DFT results

Li₄Bi₂O₅ in P-1 by DFT-HSE06 → calculated Eg 3.5 eV
La₂Rh₃Ga in R-3m by revTPSS → E_form -0.8 eV/atom
Ba₃La₃ScTe₈ in R-3m by r2SCAN+rVV10 → E_form -1.8 eV/atom
Co₂FeNb₃Te₆ in P31m by r2SCAN+rVV10 → volume per atom 24 A^3/atom
Cr2Mn5N2 in C2/m by DFT-r2SCAN → ρλ along the worst axis 42.5 ×10⁻¹⁶ Ω m²
Li₃ScPu₂Te₆ in C2/m by DFT-HSE06 → calculated direct gap Eg^dir 1.65 eV
C₁₂H₁₂O₆P₂ in P2₁/c by r2SCAN+rVV10 → mean net atomic charge of C from Bader analysis -0.15 e, mean net atomic charge of H from Bader analysis 0.28 e, mean net atomic charge of P from Bader analysis 3.70 e, mean net atomic charge of O from Bader analysis -1.49 e
Zn₂SnSiP₄ in I-4, point defect V(P) by DFT-HSE06 → (0/+) thermodynamic transition level above the valence band edge 0.85 eV, (0/+) thermodynamic transition level below the conduction band edge 1.10 eV, (-/0) thermodynamic transition level above the valence band edge 1.32 eV, (-/0) thermodynamic transition level below the conduction band edge 0.63 eV
Rb₃MnO₄ in I-42m, cell parameters taken from K₃MnO₄ by DFT-HSE06 → average nearest-neighbor distance ⟨dNN⟩ 2.067 Å, ⟨d⟩ from the Rb site to its 4 NNs 2.715 Å
LuVO₃ perovskite by r2SCAN+U (remark: without LO-TO splitting) → highest phonon wavenumber at q = 0 (without LO–TO splitting) 658 cm-1
BaMgInAl₂ in Imm2 by DFT-r2SCAN → absorption cross section per unit volume of a small sphere in water from 400 to 700 nm 13 μm²/μm³, absorption cross section per unit volume of a small sphere in water from 700 to 1350 nm 5.4 μm²/μm³
Hf₆NiAl₂ in Ama2, (011) surface, spin-restricted by DFT-r2SCAN → surface energy γ 2.1 J m⁻²
CaAu₂GaAl in I-4m2 by DFT-r2SCAN → occupation n_3p per Al atom 2.4, band center ε_3p − EF of occupied Al states -3.69 eV
ullmannite-type IrSbSe in P213, interstitial H, in the growth that favours it most by r2SCAN with HSE06 band edges → formation energy for EF in the middle of the band gap 1.48 eV
SrSiO₃ (11-1)/As₂Se₃ (010) interface by r2SCAN+rVV10 → work of interfacial separation 0.28 J m⁻², minimum interfacial distance 2.07 Å, interfacial dipole -0.29 eV
Rb₄SeTe in P4/mmm, cell parameters taken from K₄SeTe by PBEsol+D3(BJ) → calculated lowest direct band-gap energy E_dir 1.964 eV